Simulation summary

We ran r2SCAN+rVV10 on TaSe2 (P-6m2) and found that its mean Bader basin volume (Ta) is 13.9 Å³ and its mean Bader basin volume (Se) is 26.5 Å³.

We ran DFT (LDA) on PdSi2 (Fm-3m) and found that its density of states within about 0.4 eV of the Fermi level is 0.300 states/eV per atom.

When CaO2 (Cmcm) ((001) plane strained biaxially by +3%, remaining dimensions unchanged) is calculated with DFT (PBEsol), the calculated band gap is 2.27 eV.

We ran DD-RSH-CAM on an Ag-site vacancy in Ag2BGaO4 (I-4) (Wyckoff 2c, x = 0, y = 0.5, z = 0.25) and found that its transition level above valence band (0/-1) is 1.13 eV and its transition level below conduction band (0/-1) is 2.08 eV.